{"formula": "PmGd2N3", "sg": "P-3m1", "xc": "r2SCAN", "remark": "4f levels left out", "net moment μ_net not counting the promethium 4f electrons [μB per formula unit]": 14, "magnetisation without the promethium 4f contribution [T]": 1.72, "percent spin polarization at the Fermi level excluding Pm 4f moments": 100}